Computed values

Compound	Space group	Case	Theory	Δz of surface Na (positive away from the slab center) [Å]
hexagonal sodium bismuthide	P6₃/mmc	(0001) face, Na-terminated, with NaBi beneath	r²SCAN+rVV10	-0.12